Simulation summary

Compound	Space group	Theory	Result
monoclinic CaVP4O12	C2/c, #15	r2SCAN+U	cell volume (72 atoms) 946.8 Å³
monoclinic InV3O6	C2/m, #12	r2SCAN+rVV10	cell volume 279.6 Å³; number of atoms in the cell 20; volume per atom 13.98 Å³
tetragonal KLaRu2O6	P4/mmm, #123	SevenNet-l3i5 (machine-learned potential)	cell volume 126.6 Å³; number of formula units Z 1; volume per atom 12.66 Å³
hexagonal ZnS	P6_422, #181	DFT (r2SCAN)	cell volume (6 atoms) 106.5 Å³; volume per atom 17.75 Å³
orthorhombic K2GeO3	Cmc2_1, #36	DFT (r2SCAN)	cell volume (24 atoms) 433.7 Å³
tetragonal LiNiS2	I-42d, #122	DFT (r2SCAN)	cell volume 298.4 Å³; number of formula units Z 4
monoclinic Li6Rh4Pt8Ge3Si3	C2/m, #12	r2SCAN+rVV10	cell volume 618.2 Å³; number of atoms in the cell 48; volume per atom 12.88 Å³
monoclinic Ta2NbGe3Si3	C2, #5	DFT (PBE)	cell volume (18 atoms) 279.2 Å³; volume per atom 15.51 Å³
tetragonal MgPd2Ag	P4/mmm, #123	r2SCAN+D3(BJ)	cell volume (4 atoms) 61.90 Å³
rhombohedral CaC6	R-3m, #166	vdW-DF3-opt1	cell volume (hexagonal axes) 216.1 Å³; number of formula units Z 3
CaRhCl6	R-3	DFT (r2SCAN)	cell volume (hexagonal axes) 572.1 Å³; number of atoms in the cell 24; volume per atom 23.84 Å³
hexagonal Gd2RuIn	P6_3cm, #185	PBE+U	cell volume (24 atoms) 580.3 Å³; volume per atom 24.18 Å³
Ga3Te2Se	C2/m	PBE+D3(BJ)	cell volume 675.3 Å³; number of formula units Z 4; volume per atom 28.14 Å³
hexagonal YCu3B2	P6/mmm, #191	r2SCAN+SOC	cell volume 71.51 Å³; number of formula units Z 1
monoclinic ZrGeSiO6	P2, #3	SCAN	cell volume (Z = 1) 164.3 Å³
orthorhombic Hf2Zr10AlGaSb4	Imm2, #44	DFT (PBEsol)	cell volume 767.7 Å³; number of formula units Z 2